First-principles data

NiIrB (P21/m) by r2SCAN meta-GGA → calculated density 13.54 g/cm³, energy above the convex hull of competing phases 52 meV/atom, E_coh 6.18 eV/atom, DOS(E_F) 0.54 per eV per atom
Sr₂ZnO₃ (Pnma), Hᵢ center by HSE06 hybrid DFT → trap level E_t − E_v (+/−) 3.43 eV, trap depth E_c − E_t (+/−) 0.86 eV
Sr₂InIrO₆ (C2/m) by r2SCAN meta-GGA → absorption length at 30.4 nm (TDDFT) 14.4 nm, absorption length at 58.4 nm (TDDFT) 9.1 nm, reflectance at a wavelength of 30.4 nm from time-dependent density functional theory 2.05 %, reflectance at a wavelength of 58.4 nm from time-dependent density functional theory 5.8 %
Ba₂SrGa₂Al₃ (P6₃/mmc) by r2SCAN meta-GGA → lightness (L*) 77, CIELAB red-green coordinate a* 0.00, color parameter b* 0.00, metric chroma C*_ab 0.00
ScPdZn(010) surface (Cmcm), outermost layer half a plane of Zn, subsurface Pd by r2SCAN meta-GGA → γ_surf 1.53 J m-2
BaCuGa₂ (Cmcm) by HSE06 hybrid DFT → calculated band gap E_g 0.00 eV
Mg2Pd2Al (C2/m) by HSE06 hybrid DFT → N(E) within ~0.4 eV of E_F 0.302 states/eV per atom
Mn₃Co₂, (001)-oriented slab, about 9 Å thick ({11-21} on the underlying hexagonal axes), with Ir for the outermost Co by PBEsol+DMFT → highest long-lived on-site d-electron moment in the paramagnetic (PM) phase 3.529 μB, highest instantaneous on-site magnetic moment of the d electrons 3.704 μB
YCo₅ (112̄1) [P6/mmm]/tantalum nitride (100) [Fm3̄m] interface by r2SCAN+rVV10 → interface separation energy 3.25 J m-2, shortest nearest-neighbor distance across the interface 2.00 angstrom, Φ(YCo₅) − Φ(TaN) 0.976 eV
AgAlGe₂O₆ (C2/c), Si_Al center by r2SCAN with HSE06 band edges (remark: further charges may be stable) → trap level E_t − E_v (+/−) 2.88 eV
ZnGeF6 (P-31c) by r2SCAN meta-GGA → single-axis rms displacement u_rms (Zn, 0 K) 0.043 angstrom, single-axis rms displacement u_rms (Ge, 0 K) 0.036 angstrom, single-axis rms displacement u_rms (F, 0 K) 0.060 angstrom
Fe₂Ni₉Al (P4/mmm) by r2SCAN meta-GGA → ε_2^inter(0.5 eV) 91, ε_2^inter(0.75 eV) 51, ε_2^inter(1 eV) 35, ε_2^inter(1.25 eV) 40, ε_2^inter(1.5 eV) 39, ε_2^inter(2 eV) 31
CaRuO4 (I41/a) by GGA-PBEsol → heat of formation -1.64 eV/atom
Hg₄ZnSe₄Te (Imm2), +2% biaxial strain in the (001) plane by GGA-PBEsol → calculated band gap E_g 0.00 eV
hafnium dioxide (Pca2₁), Zr_Hf–Hᵢ center by PBE0 → trap level E_t − E_v (+/−) 4.42 eV
ZrAl3-type Pd3In (I4/mmm), +1.5% uniaxial strain along [001] by LAK (remark: doubtful: the average over energy may be far from the value at the Fermi level itself, and can even change the other way) → N(E) within ~0.2 eV of E_F 0.251 states/eV per atom
A7 elemental antimony by PBEsol, Reuss's bound, as under hydrostatic pressure → bulk elastic modulus 43 GPa [experimental value: bulk modulus = 42 GPa (298 K)]
Ca₂YMg₆ (P6/mmm) by r2SCAN meta-GGA → electric field gradient V_zz at Ca -0.23 ×10²¹ V/m², asymmetry parameter of the electric field gradient at Ca 0.00, unsigned quadrupole coupling constant (QCC) of Ca 0.229 MHz, highest ν_NQR(Ca) 0.049 MHz, electric field gradient V_zz at Y -1.63 ×10²¹ V/m², asymmetry parameter of the electric field gradient at Y 0.00
LiIrGa(112̄2) surface (P6₃/mmc) by r2SCAN meta-GGA → work function φ 3.68 eV
IrVSe4 (Cm) by r2SCAN+rVV10 → N_5d(E_F) of Ir in states/(eV·Ir atom) 0.013, N_3d(E_F) of V in states/(eV·V atom) 0.17, N_4p(E_F) of Se in states/(eV·Se atom) 0.047
Gd(SO4)F (Pnma) by r2SCAN meta-GGA → phonon free energy F_ph(50 K) 83 meV/atom, phonon free energy F_ph(100 K) 81 meV/atom, phonon free energy F_ph(200 K) 70 meV/atom, phonon free energy F_ph(298 K) 53 meV/atom, phonon free energy F_ph(600 K) -34 meV/atom, phonon free energy F_ph(1000 K) -201 meV/atom
La₃AgSiS₇ (P6₃), at 600 K by r2SCAN meta-GGA → median velocity of phonons carrying heat along the best-conducting direction 1.8 km s⁻¹, median phonon lifetime (heat-carrying modes, κ_max direction) 5.8 ps
Rb₂UIBr₅ (Cm) by r2SCAN+U → DOS effective mass m_d* of the conduction band 5.6 m_e, N_C (300 K) 3.4e+20 cm^-3, energy distance to the next-lowest conduction band with the same spin orientation 0.01 eV, separation between E_c↑ and E_c↓ 1.04 eV, m_h* 6.7 m_e, density of states effective mass of holes 4.3 m_e
Na₃PaHf₂Te₆ (P1̄) by r2SCAN+rVV10 → nearest-neighbour bond length d(Hf–Te) 2.87 angstrom, nearest-neighbour bond length d(Pa–Te) 3.08 angstrom, nearest-neighbour bond length d(Na–Te) 3.09 angstrom
Mg₂ZnN₂ (C2/m) by r2SCAN meta-GGA → heat of formation -0.61 eV/atom
Fe₃Al₄Si (C2/c), double counting: fixed, bands: pbesol, kelvin: 600 by PBEsol+DMFT at 600 K with a fixed double counting → proportion of states on the magnetic ions at the poorer edge of the DMFT band gap, defined as 0 if the gap is absent or set by a broad band 0.00 %
CsBiGeS4 (P21/c) by revTPSS → cell length a 6.597 angstrom, b-axis lattice constant 6.893 angstrom, length of lattice vector c 19.411 angstrom, unit-cell angle β 112.05 °
V₆MnGa (Pm3̄) by r2SCAN meta-GGA → closest V–V contact distance 2.30 angstrom, nearest-neighbour bond length d(V–Mn) 2.63 angstrom, nearest-neighbour bond length d(V–Ga) 2.66 angstrom
CaZnNiF₆ (P4₂nm) by r2SCAN+U → magnetic moment per atom 0.00 Bohr magnetons per atom
VNi (P4/mmm) by r2SCAN meta-GGA → heat of formation -0.18 eV/atom
Hg₃ZnS₂Te₂ (Pmm2), +2.4% biaxial strain in the (001) plane, other dimensions held by Stillinger-Weber (force field) → lowest optical-branch frequency at the BZ center (negative for an imaginary mode) 41.42 cm-1
AgPtF6 (C2/m) by r2SCAN meta-GGA → calculated density 5.87 g/cm³